Computed values

K$_2$Au$_2$Se$_3$S (space group Amm2)
functional: PET-OMat-S (machine-learned potential)
volume per atom: 28.4 Å^3/atom

YPd$_2$In (space group P6$_3$/mmc)
functional: DFT-r2SCAN
volume per atom: 20.2 Å^3/atom

Fr$_4$AuI$_3$ (space group Cmmm)
functional: r²SCAN+rVV10
volume per atom: 56.8 Å^3/atom

Sr2CuPBi (space group P21/m)
functional: DFT-PBEsol
volume per atom: 28.7 Å^3/atom